Calculated properties

| formula | symmetry | system | method | DOS within ~0.4 eV of EF [states/eV per atom] |
|---|---|---|---|---|
| Sr-In-Ga compound Sr₃In₇Ga₄ | P-1, No. 2 | point defect Cd_In (5-fold site), 1 in 14 | r2SCAN | 0.338 |